| crystal | symmetry | functional | remark | result |
|---|---|---|---|---|
| triclinic CuBiAg₂F₈ | P1̄, triclinic | HSE06 | - | sizes of the largest moments within atomic spheres (Cu) 0.80 μB; sizes of the largest moments within atomic spheres (Ag) 0.34 μB |
| C26H36N2O4 | P-1 | HSE06 | - | calculated least direct gap 3.49 eV; calculated band gap with spin-orbit coupling 3.49 eV |
| rhombohedral Zn₈VHf₃ | R3m, rhombohedral | r²SCAN | metallic, and in good metals electrons carry most of the heat | bulk over shear modulus 1.63; longitudinal sound speed 4.76 km/s; transverse sound speed 2.76 km/s; mean sound speed 3.07 km/s; Debye temperature 365 K; minimum lattice thermal conductivity 0.92 W/(m K) |
| RuAs₂(010) (Pnnm)/ScAl₃N₄(010) (Cm) [wurtzite (11-20)] | - | r²SCAN+rVV10 with HSE06 band edges | - | valence offset (film less substrate) 1.53 eV; conduction offset (film less substrate) -2.51 eV |